monoclinic In3Al5Cu4Fe2 (C2, no. 5) by PBEsol+DMFT → Sommerfeld coefficient γ 34.40 mJ/(mol K²)
La4Sb2N2Se (C2/m) by r2SCAN+rVV10 → E_above_hull 44 meV/atom, atomisation energy per atom 5.50 eV atom⁻¹, DOS(EF) 0.16 per eV per atom, unrenormalised electronic heat capacity coefficient 3.33 mJ/(mol K²), density 5.73 g/cm^3, formation energy E_f calculated with spin–orbit coupling (SOC) -1.636 eV atom⁻¹